{"compound": "Ga2 Ge1 Se1 (102) surface", "space_group": "I-42d, No. 122", "method": "r²SCAN", "surface formation energy [J/m2]": 0.68}
{"compound": "Cu2InAlO4", "space_group": "P2/c", "system": "(001) surface", "method": "r²SCAN", "surface formation energy [J/m2]": 0.83}
{"compound": "Ir1 Mg6 O36 V11 (010) surface", "space_group": "Cm, No. 8", "method": "r²SCAN", "surface formation energy [J/m2]": 0.98}
{"compound": "Mn1 N32 Nb1 Sr24 W6 (010) surface", "space_group": "P1, No. 1", "system": "ISPIN = 1", "method": "r²SCAN", "surface formation energy [J/m2]": 0.93}
{"compound": "chalcopyrite copper indium disulfide (101) surface", "method": "r2SCAN+rVV10", "surface formation energy [J/m2]": 0.68}
{"compound": "TiVInC", "space_group": "P-3m1", "system": "(10-11) surface, ending in half a plane of Ti over half a plane of C, In, V, half a plane of Ti and C", "method": "r²SCAN", "surface formation energy [J/m2]": 1.93}
{"compound": "HfCo2B2", "space_group": "I4/mmm", "system": "(100) surface, 3.4 Å film", "method": "LDA", "remark": "doubtful: it includes the strain energy of another functional's geometry", "surface formation energy [J/m2]": 3.58}
{"compound": "Ti2AlN", "space_group": "P63/mmc", "system": "(10-10) surface", "method": "r²SCAN", "surface formation energy [J/m2]": 1.87}
{"compound": "Pd2 Th5 (201) surface", "space_group": "C2/c, No. 15", "method": "LDA", "surface formation energy [J/m2]": 1.36}
{"compound": "C2 N2 S2 Zn1 (11-2) surface", "space_group": "C2/m, No. 12", "method": "r²SCAN", "remark": "perhaps lowered by a distortion", "surface formation energy [J/m2]": 0.04}
{"compound": "Ca1 Hf1 Ir1 (100) surface", "space_group": "P4/nmm, No. 129", "system": "thickness t = 4.5 Å", "method": "HSE", "remark": "doubtful: it includes the strain energy of another functional's geometry", "surface formation energy [J/m2]": 1.03}
{"compound": "Al1 Nb5 Sn2 (101) surface", "space_group": "I4/mcm, No. 140", "system": "Nb-terminated, with Sn beneath", "method": "r²SCAN", "surface formation energy [J/m2]": 1.93}
{"compound": "TaCuAl", "space_group": "Amm2", "system": "(011) surface", "method": "r²SCAN", "surface formation energy [J/m2]": 2.39}
{"compound": "C11b molybdenum digermanide (101) surface", "system": "Ge-terminated, with Mo beneath", "method": "r²SCAN", "surface formation energy [J/m2]": 1.64}
{"compound": "Ge1 N6 Sr7 (112) surface", "space_group": "Pbcn, No. 60", "system": "terminated by 2 Sr (out of Sr₃N), with SrN (out of Sr₃N) and Sr beneath", "method": "r²SCAN", "surface formation energy [J/m2]": 0.86}
{"compound": "V1 W1 (111) surface", "space_group": "Fd-3m, No. 227", "system": "thickness t = 14.1 Å", "method": "HISS", "remark": "doubtful: it includes the strain energy of another functional's geometry", "surface formation energy [J/m2]": 3.42}
{"compound": "B2 Nb1 Ni1 (001) surface", "space_group": "Pnma, No. 62", "system": "B-terminated, with Nb beneath", "method": "r²SCAN", "surface formation energy [J/m2]": 2.87}
{"compound": "Na2PdCl4", "space_group": "P4/ncc", "system": "(100) surface, ending in Cl over Na", "method": "r²SCAN", "surface formation energy [J/m2]": 0.29}
{"compound": "10H-ZnS", "space_group": "P63mc", "system": "(11-21) surface", "method": "r²SCAN", "surface formation energy [J/m2]": 0.62}
{"compound": "Te8 Ti3 V1 (0001) surface", "space_group": "R-3m, No. 166", "system": "terminated by 4 Te, with Ti₃V beneath", "method": "r2SCAN+rVV10", "surface formation energy [J/m2]": 0.17}
{"compound": "ordered PtSn₀.₂₅Ge₀.₇₅Te (10-11) surface", "space_group": "R3, No. 146", "method": "r2SCAN+rVV10", "remark": "may be polar", "surface formation energy [J/m2]": 1.07}
{"compound": "Sr2SiS4", "space_group": "P21/m", "system": "(010) surface", "method": "r2SCAN+rVV10", "surface formation energy [J/m2]": 0.50}
{"compound": "Ba2NdMoO6", "space_group": "P-1", "system": "(100) surface, ending in half a plane of Nd over O", "method": "r2SCAN+U", "remark": "The ionisation energy lies outside the usual range, so it may be wrong", "surface formation energy [J/m2]": 1.20}
{"compound": "Ag1 Au2 In1 Sb1 (11-20) surface", "space_group": "P3m1, No. 156", "system": "thickness t = 8.6 Å", "method": "GGA-PBEsol", "surface formation energy [J/m2]": 0.58}
{"compound": "rhombohedral alite (C3S)", "system": "(10-14)-oriented surface", "method": "r²SCAN", "remark": "perhaps lowered by a distortion", "surface formation energy [J/m2]": 1.63}
{"compound": "ordered Hg₀.₂₅Cd₀.₇₅S (310) surface", "space_group": "P-43m, No. 215", "method": "r2SCAN+rVV10", "remark": "perhaps lowered by a distortion", "surface formation energy [J/m2]": 0.59}
{"compound": "Mn1 Nb8 (411) surface", "space_group": "I4/mmm, No. 139", "method": "r²SCAN", "surface formation energy [J/m2]": 2.42}
{"compound": "(VO)₂(SO₄)₂·H₂O (001) surface", "space_group": "P-1, No. 2", "method": "r2SCAN+U+rVV10", "remark": "may be polar", "surface formation energy [J/m2]": 0.66}
{"compound": "C2 Tb1 W1 (101) surface", "space_group": "Pnma, No. 62", "system": "Tb-terminated, with C and Tb beneath", "method": "r²SCAN", "surface formation energy [J/m2]": 1.89}
{"compound": "Ni3 Se4 Te2 (110) surface", "space_group": "C2/m, No. 12", "system": "thickness t = 7.2 Å", "method": "MACE-MPA-0 (machine-learned potential)", "surface formation energy [J/m2]": 0.59}
{"compound": "ordered In₀.₈Al₀.₂N (310) surface", "space_group": "Cmc2₁, No. 36", "method": "r2SCAN+rVV10", "surface formation energy [J/m2]": 1.88}
{"compound": "Al7 F1 Mn1 Nb8 O31 (20-1) surface", "space_group": "Pm, No. 6", "method": "r²SCAN", "remark": "may be polar", "surface formation energy [J/m2]": 1.19}